DFT results

formula  space group  theory  result
AlGaSrSe4  P4/nbm, no. 125  DFT-PBEsol  conventional cell volume 363.5 Å³; number of atoms in the cell 14
Co4YLa3  Imm2, no. 44  DFT-PBEsol  conventional cell volume (16 atoms) 337.3 Å³
Pt3Fe  P6_3/mmc, no. 194  MEAM (force field)  conventional cell volume (8 atoms) 113.9 Å³
cobalt aluminide  R-3m, no. 166  PET-OMAD-S (machine-learned potential)  conventional cell volume (hexagonal axes, 6 atoms) 67.43 Å³; volume per atom 11.24 Å³
CaSrCsO6I  R3, no. 146  SevenNet-l3i5 (machine-learned potential)  conventional cell volume (hexagonal axes) 527.1 Å³; number of atoms in the cell 30
Ti2FeGa2  I41/amd  DFT (r2SCAN)  conventional cell volume 303.8 Å³; number of formula units Z 4; volume per atom 15.19 Å³
Co3O5Cl  P31m  r²SCAN+rVV10  conventional cell volume (Z = 1) 103.0 Å³
Be2HgF6  C2/c, no. 15  r²SCAN+rVV10  conventional cell volume 442.8 Å³; number of atoms in the cell 36
AlBAs2  R3m, no. 160  DFT-PBEsol  conventional cell volume (hexagonal axes, 12 atoms) 218.0 Å³
Mn2MgO3  C2/m, no. 12  DFT-PBEsol  conventional cell volume (24 atoms) 243.8 Å³; volume per atom 10.16 Å³
CdHf5  P4/mmm, no. 123  DFT (r2SCAN)  conventional cell volume 132.0 Å³; number of formula units Z 1
iodine chloride  Cm, no. 8  DFT (LDA)  conventional cell volume 267.7 Å³; number of formula units Z 4; volume per atom 33.46 Å³
aluminium arsenate  P2_1, no. 4  DFT-PBEsol  conventional cell volume 200.2 Å³; number of formula units Z 2
Ba2Ca2As2O  I4/mmm  r²SCAN-L  conventional cell volume 374.1 Å³; number of atoms in the cell 14
Pd6Ge2Bi  P-62m, no. 189  r²SCAN+rVV10  conventional cell volume 145.1 Å³; number of formula units Z 1
ZnMgSSe  P6_3mc, no. 186  DFT-PBEsol  conventional cell volume (8 atoms) 180.2 Å³; volume per atom 22.52 Å³
Mo2S3Se  P3m1, no. 156  PBE+D3(BJ)  conventional cell volume 107.2 Å³; number of formula units Z 1; volume per atom 17.87 Å³
Pb2GeTe3  P3m1, no. 156  DFT-PBE  conventional cell volume (12 atoms) 400.7 Å³
MnTiN2  R-3m  DFT (r2SCAN)  conventional cell volume (hexagonal axes) 228.2 Å³; number of formula units Z 6
PtCeSi  P6_3/mmc, no. 194  r²SCAN+rVV10  conventional cell volume (6 atoms) 122.0 Å³
InGa2Bi3  I-4m2  PET-OMAD-S (machine-learned potential)  conventional cell volume (12 atoms) 404.3 Å³; volume per atom 33.69 Å³
MgInF5  C2/c  DFT (r2SCAN)  conventional cell volume 399.3 Å³; number of atoms in the cell 28; volume per atom 14.26 Å³
TiZrSe3S  Amm2, no. 38  MACE-MPA-0 (machine-learned potential)  conventional cell volume 289.3 Å³; number of formula units Z 2; volume per atom 24.11 Å³
ZnHgMgTe3  Cm, no. 8  DFT (r2SCAN)  conventional cell volume 389.8 Å³; number of atoms in the cell 12; volume per atom 32.48 Å³
AcGe2  I41/amd  DFT (r2SCAN)  conventional cell volume 314.8 Å³; number of formula units Z 4; volume per atom 26.23 Å³
scandium(III) oxide  Pbcn, no. 60  DFT-PBEsol  conventional cell volume 222.7 Å³; number of atoms in the cell 20
PuPaKS4  Imma, no. 74  r²SCAN+rVV10  conventional cell volume 852.9 Å³; number of atoms in the cell 28
AlNaTe2  I4/mcm, no. 140  DFT (r2SCAN)  conventional cell volume 470.8 Å³; number of formula units Z 4
Ga4Al3As6Bi  I-4m2, no. 119  PBE+D3  conventional cell volume 688.7 Å³; number of atoms in the cell 28
FeGaBa4Se2  Pm, no. 6  DFT (r2SCAN)  conventional cell volume 298.2 Å³; number of formula units Z 1
Pt2Ni2Ru2TiTa  Cmmm, no. 65  DFT (r2SCAN)  conventional cell volume (Z = 2) 221.0 Å³
Hg2CdZn2Se2Te3  Cm, no. 8  DFT (r2SCAN)  conventional cell volume 601.9 Å³; number of atoms in the cell 20